First-principles data

LDA gives B2 AlPt a unit cell volume (Z = 1) of 28.11 Å³ and a volume per atom of 14.05 Å³.
r2SCAN+rVV10 gives Bi$_2$Te$_3$ in #62 a volume of the unit cell of 702.0 Å³ and a number of atoms in the cell of 20.